First-principles data

BaHo2NiO5 in Immm | Boltzmann equation in r²SCAN+U (remark: without scattering by spins) | ratio of the best direction's lattice thermal conductivity to the worst's at 300 K by the Boltzmann equation in r2SCAN+U: 1.45 | lattice thermal conductivity in its worst direction at 300 K by the Boltzmann equation in r2SCAN+U: 2.78 W/(m K) | mean lattice thermal conductivity in r2SCAN+U at 300 K: 3.50 W/(m K)